Within SevenNet-0 (machine-learned potential), rhombohedral Cs$_{2}$K$_{2}$ZnBi$_{2}$ (R$\bar{3}$m) is found to have a cell volume V (hexagonal axes) of 1118 Å³, a number of formula units Z of 3 and a volume per atom of 53.26 Å³. YTiAl (P4/nmm) was studied in HSE, where its unit cell volume equals 136.1 Å³ and its number of formula units Z equals 2. TlGaAl3As5 (Imm2) was studied in LDA, where its unit-cell volume equals 471.8 Å³ and its number of formula units Z equals 2. rock-salt lutetium monoselenide (Fm$\bar{3}$m) was studied in GGA-PBE, where its volume of the unit cell equals 178.5 Å³, its number of atoms in the cell equals 8 and its volume per atom equals 22.32 Å³. In2GaSb3 (Imm2) was studied in r²SCAN, where its unit-cell volume (Z = 2) equals 395.8 Å³. TmBiS3 (P213) was studied in r2SCAN+rVV10, where its unit cell volume equals 513.8 Å³, its number of atoms in the cell equals 20 and its volume per atom equals 25.69 Å³. Within r2SCAN+D3(BJ), 2H-tungsten disulphide is found to have a unit cell volume of 107.8 Å³ and a number of atoms in the cell of 6. perovskite cadmium hafnate was studied in r²SCAN, where its volume of the conventional unit cell (20 atoms) equals 248.4 Å³. rhombohedral PtCoOSe (R3m) was studied in GGA-PBE, where its volume of the conventional unit cell (hexagonal axes, Z = 3) equals 171.1 Å³ and its volume per atom equals 14.26 Å³. Within r²SCAN, monoclinic PtRhF$_{5}$ (C2/c) is found to have a unit cell volume (28 atoms) of 377.7 Å³. Within optB86b-vdW, tetragonal Nb$_{3}$S$_{2}$ (I4/mmm) is found to have a unit cell volume (10 atoms) of 171.1 Å³ and a volume per atom of 17.11 Å³. Within r²SCAN, calcite-type indium orthoborate is found to have a unit cell volume (hexagonal axes) of 314.7 Å³, a number of atoms in the cell of 30 and a volume per atom of 10.49 Å³.